Simulation summary

PtSiS (No. 29), at 600 K / r2SCAN / median mean free path (MFP) of heat-conducting phonons: 87 nm / thermal-conductivity-weighted median phonon group velocity: 2.8 km s⁻¹ / median relaxation time of heat-carrying phonons: 30 ps
K3HSe (No. 221) / r2SCAN + SOC / r2SCAN gap with SOC: 3.52 eV
Fm-3m Ir(100)/Fm-3m CaS(100) interface / r2SCAN+rVV10 (remark: this method failed a lab check: work of separation) / work of interfacial separation: 1.58 J/m2
GaAl4BN6 (No. 8) / r2SCAN (remark: without LO-TO splitting) / maximum zone-center phonon frequency (no LO-TO splitting): 969 1/cm
Ba3Au4Zn7 (C2/m) / r2SCAN / volume: 23 A^3/atom
YPSe3S (No. 2), at 600 K / r2SCAN+rVV10 / median mean free path (MFP) of heat-conducting phonons: 14 nm / thermal-conductivity-weighted median phonon group velocity: 1.7 km s⁻¹ / median relaxation time of heat-carrying phonons: 6.8 ps
MgLi2SiS2Se2 (No. 6), Pm order with 50% unlike pairs / HSE06 / computed Eg: 3.6 eV
CaLa2PdPt2Sn3 (Amm2) / r2SCAN / width of the hyperbolic region: 0.00 eV / mean imaginary part of the interband dielectric function from 800 to 2500 nm: 27
GaTaO4 (No. 71) / PBEsol / directionally averaged hole effective mass (harmonic mean): 2.162 m_0 / G_VRH: 92.06 GPa / VRH-averaged elastic modulus E: 241.5 GPa / max. Γ phonon freq. (computed cell): 863.9 1/cm / energy difference ΔE with respect to the Cmmm ordered configuration: 33.50 meV atom⁻¹ / VRH Poisson's ratio: 0.312
Pr2O2(CO3) (No. 63) / HSE06 (remark: 4f levels left out) / computed Eg: 5.5 eV
La2PdSn3 (No. 25) / r2SCAN / tin 5s occupation number per atom: 1.3 / band center ε_5s − EF of occupied Sn states: -7.81 eV / tin 5p occupation number per atom: 2.8 / band center ε_5p − EF of occupied Sn states: -2.66 eV
Cd5STe4 (100) (No. 44), 9.0 Å film / HISS / surface electron affinity: 3.6 eV
CsPO2N2H4 (No. 96) / r2SCAN / energy separation between the two highest valence bands: 0.00 eV
RbGd2CuSe4 (No. 63), at 600 K / r2SCAN+rVV10 / κL,a: 1.6 W/(m K) / lattice thermal conductivity along the b axis: 0.87 W/(m K) / lattice part of the thermal conductivity along c: 0.93 W/(m K)
Ba2Ca2BiPO (No. 107), at 300 K / r2SCAN+rVV10 / κL along a in a single 100 nm grain: 2.4 W/(m K) / b-axis lattice thermal conductivity of a single 100 nm grain: 2.4 W/(m K) / grain-interior phonon thermal conductivity parallel to c at 100 nm grain size: 0.74 W/(m K)
Mg2Sn2As3P (No. 5) / r2SCAN+rVV10 / single-crystal elastic constant C11: 91.5 GPa / single-crystal elastic constant C12: 46.6 GPa / single-crystal elastic constant C13: 33.2 GPa / single-crystal elastic constant C22: 80.8 GPa / single-crystal elastic constant C23: 45.8 GPa / single-crystal elastic constant C33: 91.0 GPa
CsRb2KBr4 (P2/m) / r2SCAN+rVV10 / hole effective mass along [010]: 2.5 m_0 / effective mass of holes at an angle of 2° to [101]: 2.7 m_0 / effective mass of holes at an angle of 2° to [10−1]: 5.0 m_0
MgTaRu2 (No. 123) / r2SCAN / C_abs/V of a small sphere in water (400–700 nm): 9.1 μm²/μm³ / C_abs/V of a small sphere in water (700–1350 nm): 7.9 μm²/μm³
film of CoSi2 on GaSb(100) / r2SCAN / γ_int: 1.53 J/m2
ullmannite-type PdSbSe (100) / r2SCAN / surface energy σ: 0.5 J/m2
Zn5S4Te (P3m1), -3% uniaxial strain along [1-100], other dimensions held / Stillinger-Weber (force field) / strain-induced change in total energy: 11.49 meV atom⁻¹ / stress along the uniaxial loading direction (positive for tension): -5.619 GPa
La2CuMnO6 (No. 12) / r2SCAN+U / energy above the convex hull: 0.0 meV atom⁻¹ / mass per unit volume: 6.93 g/cc
BeI2 (No. 142) / r2SCAN+rVV10 / average vibrational frequency of the beryllium atoms: 417 1/cm / average vibrational frequency of the iodine atoms: 85 1/cm
La3Ni4Al2 (No. 12) / r2SCAN / plasma frequency: 2.87 eV / r.m.s. Fermi speed: 2.86 ×10⁵ m/s / resistivity–mean free path product (ρλ): 19.0 ×10⁻¹⁶ Ω m² / lowest plasma frequency ωp: 2.38 eV / plasma frequency along the direction where it is highest: 3.40 eV / ρ × λ (best axis): 15.4 ×10⁻¹⁶ Ω m²